Calculated properties

EuAg (Pnma) / r²SCAN (remark: metallic, and in good metals electrons carry most of the heat) / Pugh's ratio B/G 2.35 / longitudinal sound velocity v_L 2.75 km/s / transverse speed of sound 1.43 km/s / average acoustic velocity 1.61 km/s / characteristic Debye temperature Θ 156 K / glass limit of κ_lat 0.33 W m-1 K-1
CoCu2 (#63) / r²SCAN (remark: metallic, and in good metals electrons carry most of the heat) / Pugh's ratio B/G 2.88 / longitudinal sound velocity v_L 5.17 km/s / transverse speed of sound 2.52 km/s / average acoustic velocity 2.83 km/s / characteristic Debye temperature Θ 375 K / glass limit of κ_lat 1.1 W m-1 K-1